DFT results

We ran r2SCAN, harmonic on cubic CaTiO3 (space group Pm-3m) and found that its maximum Γ-point phonon frequency ω_max (r²SCAN, no non-analytic term correction) is 589 cm⁻¹, its r2SCAN imaginary soft-mode frequency (most negative value, 0 if none) is -208 cm⁻¹, its lowest zone-center optical phonon frequency (r2SCAN, negative if imaginary) is -130.4 cm⁻¹, its ω_max (r2SCAN) is 902 cm⁻¹, its softest cell-doubling zone-boundary phonon in r2SCAN (imaginary frequencies given as negative) is -208 cm⁻¹ and its r²SCAN-calculated wavenumber of the octahedral tilting phonon (negative when imaginary) is -208 cm⁻¹.